| compound | space group | functional | remark | result |
|---|---|---|---|---|
| In3GaS4 | P3m1, no. 156 | PET-OMAD-S+D3(BJ) (machine-learned potential) | - | unit cell volume (16 atoms) 373.9 Å³ |
| LaCd3Al2 | P6/mmm, no. 191 | rev-vdW-DF2 | - | unit cell volume 139.3 Å³; number of atoms in the cell 6; volume per atom 23.21 Å³ |
| Ge2Si5C | Amm2, no. 38 | HSE06 hybrid DFT | - | unit cell volume (Z = 2) 289.7 Å³; volume per atom 18.11 Å³ |
| FrAuS | Cmcm, no. 63 | r2SCAN meta-GGA | - | unit cell volume 474.1 Å³; number of formula units Z 4 |
| zinc-blende cadmium(II) telluride | - | AM05 | - | unit cell volume 281.3 Å³; number of formula units Z 4 |
| InBNP | P3m1 | DFT-LDA | - | unit cell volume 57.59 Å³; number of formula units Z 1; volume per atom 14.40 Å³ |
| Cs2PbCdBr2Cl4 | P4/mmm, no. 123 | DFT (PBE) | - | unit cell volume 356.0 Å³; number of formula units Z 1 |
| LaAuGa3 | I4mm | LAK | - | unit cell volume (Z = 2) 213.9 Å³ |
| CoAl (cobalt monoaluminide) | R-3m, no. 166 | PET-OMat-S (machine-learned potential) | - | unit cell volume (hexagonal axes) 154.2 Å³; number of atoms in the cell 12; volume per atom 12.85 Å³ |
| BeAl2O4 (beryllium aluminium oxide) | Pnma, no. 62 | HSE06 hybrid DFT | - | unit cell volume (28 atoms) 227.1 Å³ |
| CsCuS | Pnma, no. 62 | r²SCAN+rVV10 | - | unit cell volume (Z = 4) 392.0 Å³ |
| PdNi3Si4 | Pmc21 | GFN1-xTB (tight binding) | doubtful: it relaxed to a cell whose proportions differ from the given one's by over 8% | unit cell volume (16 atoms) 230.5 Å³ |
| β-K2SO4-type dirubidium tetrachlorocobaltate | - | r²SCAN+U+rVV10 | - | unit cell volume 820.4 Å³; number of formula units Z 4; volume per atom 29.30 Å³ |
| LaN | Fm-3m | optB88-vdW | - | unit cell volume (8 atoms) 151.0 Å³ |
| InGaN2 | P3m1, no. 156 | PET-OMAD-S (machine-learned potential) | - | unit cell volume 161.1 Å³; number of formula units Z 3 |
| Zr2O | P312, no. 149 | r²SCAN+rVV10 | - | unit cell volume 286.2 Å³; number of formula units Z 6 |
| VTi5C6 | C2/m, no. 12 | DFT (PBEsol) | - | unit cell volume 232.4 Å³; number of formula units Z 2; volume per atom 9.681 Å³ |
| Rb4Ru2OCl10 | I4/mmm | r²SCAN+rVV10 | - | unit cell volume (34 atoms) 901.0 Å³ |
| Cu3AsS3Se | Cm, no. 8 | DFT (PBEsol) | - | unit cell volume (Z = 2) 296.6 Å³ |
| In7AlSb8 | R3m, no. 160 | DFT (PBEsol) | - | unit cell volume (hexagonal axes) 1628 Å³; number of formula units Z 3 |
| InGaScAlO6 | Cm, no. 8 | MACE-MPA-0 (machine-learned potential) | - | unit cell volume (Z = 2) 236.4 Å³ |
| CsScCdS3 | Cmcm, no. 63 | DFT (PBEsol) | - | unit cell volume 619.3 Å³; number of formula units Z 4 |
| PbLa4Ti4O15 | P-3c1, no. 165 | r2SCAN meta-GGA | - | unit cell volume (Z = 2) 590.4 Å³ |
| MoSSe | P63mc, no. 186 | DFT-LDA | - | unit cell volume 109.5 Å³; number of formula units Z 2 |